1. ordered Al$_{2}$CSe$_{0.5}$S$_{0.5}$ (No. 82), $\mathrm{Va_{Al}}$ defect: HSE06 (+3/+2) defect level above the top of the valence band 0.29 eV, (+3/+2) defect level below the bottom of the conduction band 2.00 eV, (+2/+1) defect level above the top of the valence band 0.77 eV, (+2/+1) defect level below the bottom of the conduction band 1.52 eV, (+1/-1) defect level above the top of the valence band 1.23 eV, (+1/-1) defect level below the bottom of the conduction band 1.05 eV
2. Sr$_{2}$SiS$_{4}$ (No. 11), $\mathrm{Va_{S}}$ defect, 4f position, fractional coordinates 0.01, 0.5, 0.74: HSE06 (remark: further charges may be stable; By its imaginary polar vibration the perfect crystal would distort at 0 K, and these numbers are for the undistorted form) (+2/0) defect level above the top of the valence band 1.89 eV, (+2/0) defect level below the bottom of the conduction band 2.08 eV
3. non-crystalline Zr–Si–O (16.7 at.% Zr, 16.7 at.% Si and 66.7 at.% O), $\mathrm{Y_{Zr}}$ defect, average over sites: HSE06 (remark: this method failed its lab check; a learned potential made the glass) (0/-1) defect level above the top of the valence band 1.11 eV, (0/-1) defect level below the bottom of the conduction band 4.46 eV
4. cubic magnesium germanide, $\mathrm{Sc_{Mg}}$ defect: r²SCAN with HSE06 band edges (+1/0) defect level above the top of the valence band 0.50 eV, (+1/0) defect level below the bottom of the conduction band 0.01 eV
5. InGaZnO4 (P2/m), interstitial F next to interstitial H, an ordered alloy: PBE0 (remark: F_i–H_i(+2) is lower with its parts further apart; the host may rearrange around F_i–H_i(+2)) (+2/+1) defect level above the top of the valence band 0.42 eV
6. Ba$_{2}$TiS$_{4}$ (No. 62), $\mathrm{Al_{Ti}}$ defect: HSE06 (+1/-1) defect level above the top of the valence band 0.90 eV, (+1/-1) defect level below the bottom of the conduction band 2.06 eV
7. Na$_{3}$BP$_{2}$ (No. 14), $\mathrm{Gd_{Na}}$ defect, 4e site (0.24, 0.07, 0.98): r²SCAN with HSE06 band edges (remark: 4f levels left out) (+2/+1) defect level above the top of the valence band 1.21 eV, (+2/+1) defect level below the bottom of the conduction band 1.40 eV, (+1/0) defect level above the top of the valence band 1.71 eV, (+1/0) defect level below the bottom of the conduction band 0.90 eV, (0/-1) defect level above the top of the valence band 2.28 eV
8. SrBe2N2 (I4/mcm), interstitial N: HSE06 (+1/0) defect level above the top of the valence band 0.68 eV, (+1/0) defect level below the bottom of the conduction band 2.39 eV, (0/-1) defect level above the top of the valence band 1.46 eV, (0/-1) defect level below the bottom of the conduction band 1.61 eV
9. GaPSeS3 (P1), S vacancy, site 1a at 0.36 0.86 0.26: HSE06 (-1/-2) defect level above the top of the valence band 2.52 eV, (-1/-2) defect level below the bottom of the conduction band 0.62 eV
10. Ga2SbAs (I-42d), Mg on Ga's site: r²SCAN+rVV10 with HSE06 band edges (0/-1) defect level above the top of the valence band 0.01 eV, (0/-1) defect level below the bottom of the conduction band 1.05 eV
11. cubic zinc indium sulfide (No. 227), $\mathrm{N_{S}}$ defect: r²SCAN with HSE06 band edges (+3/+2) defect level above the top of the valence band 0.70 eV, (+3/+2) defect level below the bottom of the conduction band 1.66 eV
12. IrPTe (No. 61), $\mathrm{Si_{P}}$ defect: r²SCAN with HSE06 band edges (0/-1) defect level above the top of the valence band 0.02 eV, (0/-1) defect level below the bottom of the conduction band 1.51 eV
13. CuAlTe$_{2}$ (copper aluminum ditelluride) (No. 122), vanadium-for-Cu substitution: r²SCAN+rVV10 with HSE06 band edges (+2/+1) defect level above the top of the valence band 0.11 eV, (+2/+1) defect level below the bottom of the conduction band 2.15 eV, (+1/0) defect level above the top of the valence band 1.23 eV, (+1/0) defect level below the bottom of the conduction band 1.03 eV, (0/-1) defect level above the top of the valence band 1.97 eV, (0/-1) defect level below the bottom of the conduction band 0.30 eV
14. ZnAlSbTe (No. 160), $\mathrm{Va_{Zn}}$ defect: DD-RSH-CAM (remark: further charges may be stable) (-1/-2) defect level above the top of the valence band 0.81 eV, (-1/-2) defect level below the bottom of the conduction band 1.47 eV
15. Si (silicon), $\mathrm{C_{Si}}$-$\mathrm{H_{i}}$: r²SCAN (+1/0) defect level above the top of the valence band -0.01 eV, (0/-1) defect level above the top of the valence band 0.82 eV
16. ordered Hg$_{0.5}$Zn$_{0.5}$Se (No. 33), $\mathrm{Se_{Zn}}$ defect: r²SCAN+rVV10 with HSE06 band edges (+2/+1) defect level above the top of the valence band 0.27 eV, (+2/+1) defect level below the bottom of the conduction band 0.80 eV, (+1/0) defect level above the top of the valence band 0.35 eV, (+1/0) defect level below the bottom of the conduction band 0.72 eV